Simulation summary

compound  space group  method  result
F6 N1 Ra2 V1  Cmmm  r2SCAN+U  unit cell volume (Z = 4) 1030 Å³
Be2 Br3 I1  P1  SevenNet-l3i5+D3(BJ) (machine-learned potential)  unit cell volume 164.2 Å³; number of formula units Z 1
B2 Cu3 Y1  P6/mmm  r2SCAN  unit cell volume 71.51 Å³; number of formula units Z 1; volume per atom 11.92 Å³
BiNbO4  P-4m2  SevenNet-0 (machine-learned potential)  unit cell volume 77.08 Å³; number of formula units Z 1
F1 In1 O3 Se1  P-1  r2SCAN  unit cell volume (Z = 2) 171.9 Å³
Ag1 In1 Zr1  F-43m  SG4  unit cell volume (Z = 4) 264.2 Å³; volume per atom 22.01 Å³
Hg1 Se1 Te1 Zn1  P3m1  Stillinger-Weber (force field)  unit cell volume (4 atoms) 110.8 Å³
Co1 Fe3 O10 V2  P1  r2SCAN+U  unit cell volume (Z = 1) 165.0 Å³
pentahydrite (MgSO4·5H2O)  -  r2SCAN+rVV10  unit cell volume 349.9 Å³; number of formula units Z 2
Pd1 Si1 Ti1  P-62m  PET-MAD-S 1.6 (machine-learned potential)  unit cell volume (9 atoms) 132.6 Å³
Ga1 O2 Rb1  I-42d  N12  unit cell volume 258.7 Å³; number of atoms in the cell 16
Cu1 Ga1 O6 Si2  R3  MACE-MPA-0 (machine-learned potential)  unit cell volume (hexagonal axes) 280.9 Å³; number of atoms in the cell 30